Computed values

* H6LiMg2Re (R-3m, no. 166): r²SCAN basal-plane hole effective mass 2.0 m_0
* (112)-oriented BiCa4OP surface (I4mm, no. 107), top layer a half layer of O, then Bi and, on the other side, top layer a half layer of O, then P: r²SCAN surface energy γ̄ (mean of top and bottom surfaces) 0.87 J/m2, azimuthally averaged mean surface stress (tensile > 0) 0.0 N/m